We ran r²SCAN on GaCuIrBa (space group No. 160) and found that its interband ε2 (3 eV) is 7.8 and its interband ε2 (5 eV) is 3.9.
We ran r2SCAN with hybrid band edges on Sc₂O₃/SiGe₃ (remark: a learned potential made the glass; this method failed its lab check) and found that its electron barrier is 2.177 eV and its hole barrier is 2.783 eV.
We ran r2SCAN+rVV10 on TlPd₂Ba₆Br₃ (space group No. 12) and found that its field gradient Vzz (Tl) is -39.1 ×10²¹ V/m² and its field gradient's asymmetry (Tl) is 0.79.
When SrCa3Pt (space group Cmmm) is calculated with r²SCAN, the shear modulus is 12 GPa and the Young's modulus is 30 GPa.
When SrSiO₃ (101̄) deposited on RbBr (100) is calculated with r2SCAN+rVV10, the work of separation is 0.582 J/m², the shortest distance across is 2.65 Å and the interface dipole is 1.33 eV.
When a neutral iron vacancy (14-fold site) in AlCoFe (space group No. 156) (36 atoms per supercell) is calculated with HSE06, the density of states within about 0.4 eV of the Fermi level is 0.319 states/eV per atom, the spin polarisation near the Fermi level is -16.62 %, the net spin moment of the cell is 44.35 μB and the largest spin moment on one atom is 3.151 μB.
When Pb₃Li₄O₈ (space group No. 166) is calculated with r²SCAN, the mean Bader basin volume (Li) is 3.5 Å³, the mean Bader basin volume (Pb) is 13.7 Å³ and the mean Bader basin volume (O) is 16.7 Å³.
When Al₂Be₂CsSbTe₄ (space group No. 113) is calculated with HSE06+D3, the calculated band gap is 2.0 eV.
We ran HSE06 on tungsten at the niobium position in Nb₂Ca₄O₉ (space group No. 14) (Wyckoff position 4e at (0.33, 0.51, 0.16)) and found that its transition level above valence band (+1/0) is 4.02 eV, its transition level below conduction band (+1/0) is 0.92 eV, its transition level above valence band (0/-1) is 4.67 eV, its transition level below conduction band (0/-1) is 0.28 eV, its transition level above valence band (-1/-2) is 4.78 eV and its transition level below conduction band (-1/-2) is 0.17 eV.
We ran r²SCAN on In₂Zn₃Te₆ (space group No. 146) and found that its formation energy is -0.5 eV per atom.
We ran r²SCAN on SnMgCe (space group No. 62) and found that its plasma frequency is 1.45 eV, its rms Fermi velocity is 2.38 ×10⁵ m/s, its resistivity times mean free path is 64.4 ×10⁻¹⁶ Ω m², its lowest plasma frequency is 1.06 eV, its highest plasma frequency is 1.63 eV and its resistivity times mean free path along best axis is 54.0 ×10⁻¹⁶ Ω m².
When NaCs₂P (space group No. 194) is calculated with rSCAN, the electron effective mass is 0.19 electron masses.
When Fe₂Se₃O₁₂ (space group No. 148) is calculated with r2SCAN+U, the elastic constant (C15) is 1.4 GPa.
We ran r2SCAN+rVV10 on ZnMgRbCl₅ (space group No. 15) and found that its electron effective mass is 0.43 electron masses.
When ZnMg₂O₃ (space group No. 71) (uniaxial strain ε = +1.6% along [001]) is calculated with PBEsol, the energy relative to the unstrained cell is 1.748 meV/atom and the uniaxial stress, positive in tension is 4.082 GPa.
We ran r2SCAN+rVV10 shifted to the HSE06 gap on C₆H₄O₄N₂·2H₂O (space group No. 2) and found that its refractive index at long wavelengths is 1.73, its electronic permittivity is 2.99, its refractive index at 589 nm is 1.77, its birefringence at long wavelengths is 0.449, its birefringence at 589 nm is 0.504 and its Abbe number is 24.
When β-WB (space group Cmcm) (+2.4% uniaxial strain along [010]) is calculated with r²SCAN, the longest distance from B to its first shell of neighbours is 1.852 Å and the mean transverse strain is -0.799 %.
We ran r2SCAN+rVV10 on ordered Mg₀.₂₅Hg₀.₇₅Cl₂ (space group No. 166) and found that its volume is 25 Å³ per atom.
We ran r2SCAN+SOC on Li₂CsBr₃ (space group No. 115) and found that its formation energy is -1.9 eV per atom.
We ran r2SCAN+rVV10 on Sn₂PbAs₂ (space group No. 166) and found that its absorption of a small sphere in water (400 to 700 nm) is 6.9 μm²/μm³ and its absorption of a small sphere in water (700 to 1350 nm) is 2.0 μm²/μm³.
When C10H13N5OS (space group C2) is calculated with r2SCAN + spin-orbit coupling, the r2SCAN gap with the coupling is 3.17 eV.
When InSbSe₃ (space group No. 11) is calculated with r2SCAN+rVV10, the magnetic moment is 0.0 μB per atom.
When MnFeCo2Pb2 (space group Pmc21) (on the lattice of MnFeCo2Ge2) is calculated with PBEsol, the mean distance to the nearest neighbour is 2.311 Å and the mean distance from the Pb site to its 9 nearest neighbours is 2.504 Å.
When Y2MnO2Se2 (space group C2/m) is calculated with r²SCAN, the distance to the next valence band of its spin is 0.93 eV.